γ-CuI in F-43m | PET-OMat-S (machine-learned potential) | unit cell volume (8 atoms): 222.7 Å³
Sn2ZrS4Se2 in P3m1 | r²SCAN+D3(BJ) | volume of the unit cell: 214.8 Å³ | number of formula units Z: 1 | volume per atom: 23.86 Å³
GaAlNAs in P3m1 | optB88-vdW | cell volume: 68.89 Å³ | number of formula units Z: 1
CuPtCl6 in C2/m | r²SCAN+rVV10 | unit cell volume: 351.5 Å³ | number of atoms in the cell: 16 | volume per atom: 21.97 Å³
CaPb2SnTe4 in P2/m | PET-OMat-S (machine-learned potential) | unit cell volume (8 atoms): 274.3 Å³
Cr5BeB4 in P4/m | DFT (r2SCAN) | unit cell volume: 84.70 Å³ | number of formula units Z: 1
WO2 in P21/c | DFT (PBE) | volume of the unit cell: 123.0 Å³ | number of formula units Z: 4 | volume per atom: 10.25 Å³
Y6Ru5Zn in Immm | DFT (r2SCAN) | unit cell volume: 478.6 Å³ | number of formula units Z: 2
YInSiMoS8 in I-4m2 | DFT (PBEsol) | cell volume V: 565.6 Å³ | number of atoms in the cell: 24 | volume per atom: 23.57 Å³
C3Si3N8 in P-6 | DFT (PBEsol) | cell volume V (Z = 1): 114.5 Å³
Ho3Sc2Ga3O12 in Ia-3d | DFT (r2SCAN) | volume of the conventional unit cell: 1920 Å³ | number of atoms in the cell: 160 | volume per atom: 12.00 Å³
Pa2H5 in Ibam | DFT (r2SCAN) | unit cell volume: 275.8 Å³ | number of atoms in the cell: 28